{"compound": "TlBaLaCuO5", "space_group": "Aem2", "method": "DFT-r2SCAN", "unit cell volume [Å³]": 535.0, "number of atoms in the cell": 36}
{"compound": "D019 Co3W", "space_group": "P6_3/mmc", "method": "optPBE-vdW", "unit cell volume (Z = 2) [Å³]": 93.04}
{"compound": "BiAs", "space_group": "R3m", "method": "r2SCAN+D4", "volume of the conventional unit cell (hexagonal axes, Z = 3) [Å³]": 168.1}
{"compound": "GaInP2", "space_group": "P3m1", "method": "SCAN", "unit cell volume (4 atoms) [Å³]": 91.27}
{"compound": "Al2Ca3Ge3O12 garnet", "method": "DFT-r2SCAN", "unit-cell volume (160 atoms) [Å³]": 1782}
{"compound": "InSc4SeS2", "space_group": "P2/m", "method": "DFT-r2SCAN", "cell volume [Å³]": 160.4, "number of formula units Z": 1}
{"compound": "ScO2H", "space_group": "R3m", "method": "r2SCAN+rVV10", "unit cell volume (hexagonal axes, Z = 3) [Å³]": 124.8, "volume per atom [Å³]": 10.40}
{"compound": "Ni2Pt2Mn", "space_group": "C2/m", "method": "SevenNet-0 (machine-learned potential)", "remark": "not the ground state", "conventional cell volume (Z = 2) [Å³]": 132.2}